Calculated properties

Compound; Space group; Functional; Result
Tl2MgGeCl6; #148; r2SCAN+rVV10; "unsigned quadrupole coupling constant (QCC) of Cl 17.2 MHz; frequency of the uppermost Cl NQR line 8.60 MHz"
BaGe2; #212; DFT-r2SCAN; "unsigned quadrupole coupling constant (QCC) of Ge 55.6 MHz; frequency of the uppermost Ge NQR line 9.27 MHz"
Ca2ScPt4Ga3; #115; DFT-r2SCAN; "unsigned quadrupole coupling constant (QCC) of Sc 5.44 MHz; frequency of the uppermost Sc NQR line 1.17 MHz"
HfCoGe2; #129; DFT-r2SCAN; "unsigned quadrupole coupling constant (QCC) of Co 18.8 MHz; frequency of the uppermost Co NQR line 3.69 MHz"
Cs5LiAs2; P63/mmc; r2SCAN+rVV10; "unsigned quadrupole coupling constant (QCC) of As 5.88 MHz; frequency of the uppermost As NQR line 2.94 MHz"
Zr3Co2Zn3; #189; DFT-r2SCAN; "unsigned quadrupole coupling constant (QCC) of Co 74.4 MHz; frequency of the uppermost Co NQR line 15.9 MHz; Zn-site Vzz -4.32 ×10²¹ V/m²; electric field gradient asymmetry η at the zinc nucleus 0.81; unsigned quadrupole coupling constant (QCC) of Zn 12.7 MHz; frequency of the uppermost Zn NQR line 3.47 MHz"
La3Cu3Bi4; #220; r2SCAN+rVV10; "unsigned quadrupole coupling constant (QCC) of Cu 3.79 MHz; frequency of the uppermost Cu NQR line 1.89 MHz; Bi-site Vzz -40.0 ×10²¹ V/m²; electric field gradient asymmetry η at the bismuth nucleus 0.00; unsigned quadrupole coupling constant (QCC) of Bi 408 MHz; frequency of the uppermost Bi NQR line 68.0 MHz"
K2Cu3ZrF12; #5; r2SCAN+U; "unsigned quadrupole coupling constant (QCC) of Zr 7.44 MHz; frequency of the uppermost Zr NQR line 2.01 MHz"
MgIrCuZn; #47; DFT-r2SCAN; "unsigned quadrupole coupling constant (QCC) of Cu 33.0 MHz; frequency of the uppermost Cu NQR line 16.5 MHz; Zn-site Vzz 6.06 ×10²¹ V/m²; electric field gradient asymmetry η at the zinc nucleus 0.04; unsigned quadrupole coupling constant (QCC) of Zn 17.9 MHz; frequency of the uppermost Zn NQR line 5.36 MHz"
LaNiPtAl; #160; DFT-r2SCAN; "unsigned quadrupole coupling constant (QCC) of Ni 13.3 MHz; frequency of the uppermost Ni NQR line 6.66 MHz; Al-site Vzz 3.72 ×10²¹ V/m²; electric field gradient asymmetry η at the aluminum nucleus 0.00; unsigned quadrupole coupling constant (QCC) of Al 13.2 MHz; frequency of the uppermost Al NQR line 3.96 MHz"
BiCuSCl2; Cmcm; DFT-r2SCAN; "unsigned quadrupole coupling constant (QCC) of Cu 35.4 MHz; frequency of the uppermost Cu NQR line 17.7 MHz; S-site Vzz -6.32 ×10²¹ V/m²; electric field gradient asymmetry η at the sulfur nucleus 0.38; unsigned quadrupole coupling constant (QCC) of S 10.6 MHz; frequency of the uppermost S NQR line 5.43 MHz"
Nb2MoIn; #123; DFT-r2SCAN; "unsigned quadrupole coupling constant (QCC) of Mo 4.25 MHz; frequency of the uppermost Mo NQR line 1.27 MHz; In-site Vzz -3.27 ×10²¹ V/m²; electric field gradient asymmetry η at the indium nucleus 0.00; unsigned quadrupole coupling constant (QCC) of In 61.1 MHz; frequency of the uppermost In NQR line 10.2 MHz"
CoGa2Se4; #164; r2SCAN+rVV10; "unsigned quadrupole coupling constant (QCC) of Ga 23.4 MHz; frequency of the uppermost Ga NQR line 11.7 MHz"
BiScGeO5; C2/c; DFT-r2SCAN; "unsigned quadrupole coupling constant (QCC) of Sc 36.3 MHz; frequency of the uppermost Sc NQR line 7.09 MHz; Ge-site Vzz 4.39 ×10²¹ V/m²; electric field gradient asymmetry η at the germanium nucleus 1; unsigned quadrupole coupling constant (QCC) of Ge 20.8 MHz; frequency of the uppermost Ge NQR line 3.17 MHz"
Ba3Mn2ScO9; #194; r2SCAN+U; "unsigned quadrupole coupling constant (QCC) of Sc 4.30 MHz; frequency of the uppermost Sc NQR line 0.921 MHz"
ordered KI0.5Br0.125Cl0.375; #166; r2SCAN+rVV10; "unsigned quadrupole coupling constant (QCC) of Cl 2.14 MHz; frequency of the uppermost Cl NQR line 1.09 MHz"
Ti2FeNiIr2Al2; #115; DFT-r2SCAN; "unsigned quadrupole coupling constant (QCC) of Al 1.13 MHz; frequency of the uppermost Al NQR line 0.306 MHz"
Cs2KTl3Br6; #12; r2SCAN+rVV10; "unsigned quadrupole coupling constant (QCC) of K 2.08 MHz; frequency of the uppermost K NQR line 1.12 MHz"
Sr2Ru2P2N; #12; DFT-r2SCAN; "unsigned quadrupole coupling constant (QCC) of N 0.664 MHz; frequency of the uppermost N NQR line 0.627 MHz"
Cs2KAcBr6; #14; r2SCAN+rVV10; "unsigned quadrupole coupling constant (QCC) of K 0.790 MHz; frequency of the uppermost K NQR line 0.401 MHz; Ac-site Vzz 3.74 ×10²¹ V/m²; electric field gradient asymmetry η at the actinium nucleus 0.18"
BaPdIn3; #107; DFT-r2SCAN; "unsigned quadrupole coupling constant (QCC) of Pd 13.0 MHz; frequency of the uppermost Pd NQR line 3.90 MHz"
Hf3Ni4Bi2Sb2; I-42m; DFT-r2SCAN; "unsigned quadrupole coupling constant (QCC) of Bi 183 MHz; frequency of the uppermost Bi NQR line 30.4 MHz; Sb-site Vzz -7.41 ×10²¹ V/m²; electric field gradient asymmetry η at the antimony nucleus 0.38; unsigned quadrupole coupling constant (QCC) of Sb 97.3 MHz; frequency of the uppermost Sb NQR line 28.4 MHz"
SrCaAg10; Pmmm; DFT-r2SCAN; "unsigned quadrupole coupling constant (QCC) of Ca 2.26 MHz; frequency of the uppermost Ca NQR line 0.485 MHz"
BaLaCu2Si2; #164; DFT-r2SCAN; "unsigned quadrupole coupling constant (QCC) of La 19.7 MHz; frequency of the uppermost La NQR line 4.22 MHz; Cu-site Vzz 6.53 ×10²¹ V/m²; electric field gradient asymmetry η at the copper nucleus 0.00; unsigned quadrupole coupling constant (QCC) of Cu 34.7 MHz; frequency of the uppermost Cu NQR line 17.4 MHz"
Ti6CuGa2; #189; DFT-r2SCAN; "unsigned quadrupole coupling constant (QCC) of Ga 43.4 MHz; frequency of the uppermost Ga NQR line 21.7 MHz"
La4MgGa2; #166; DFT-r2SCAN; "unsigned quadrupole coupling constant (QCC) of Ga 3.75 MHz; frequency of the uppermost Ga NQR line 1.88 MHz"
C8H7NO4S; #2; r2SCAN+rVV10; "unsigned quadrupole coupling constant (QCC) of S 37.1 MHz; frequency of the uppermost S NQR line 20.7 MHz"
Sr2RuRhSi2; P-4m2; DFT-r2SCAN; "unsigned quadrupole coupling constant (QCC) of Ru 51.4 MHz; frequency of the uppermost Ru NQR line 15.4 MHz; Rh-site Vzz 5.52 ×10²¹ V/m²; electric field gradient asymmetry η at the rhodium nucleus 0.00; Si-site Vzz 1.69 ×10²¹ V/m²; electric field gradient asymmetry η at the silicon nucleus 0.87"
Li2ScGaBr6; R3; r2SCAN+rVV10; "unsigned quadrupole coupling constant (QCC) of Ga 3.29 MHz; frequency of the uppermost Ga NQR line 1.64 MHz"
RbK2AcCl6; P21/c; r2SCAN+rVV10; "unsigned quadrupole coupling constant (QCC) of K 2.01 MHz; frequency of the uppermost K NQR line 1.09 MHz; Ac-site Vzz 9.35 ×10²¹ V/m²; electric field gradient asymmetry η at the actinium nucleus 0.66"
Hf2Co2Cu; #71; DFT-r2SCAN; "unsigned quadrupole coupling constant (QCC) of Co 2.18 MHz; frequency of the uppermost Co NQR line 0.436 MHz; Cu-site Vzz 5.26 ×10²¹ V/m²; electric field gradient asymmetry η at the copper nucleus 0.83; unsigned quadrupole coupling constant (QCC) of Cu 28.0 MHz; frequency of the uppermost Cu NQR line 15.5 MHz"
NH4Li2Be2F7; #62; DFT-r2SCAN; "unsigned quadrupole coupling constant (QCC) of Be 0.207 MHz; frequency of the uppermost Be NQR line 0.112 MHz; N-site Vzz -0.36 ×10²¹ V/m²; electric field gradient asymmetry η at the nitrogen nucleus 0.43; unsigned quadrupole coupling constant (QCC) of N 0.176 MHz; frequency of the uppermost N NQR line 0.151 MHz"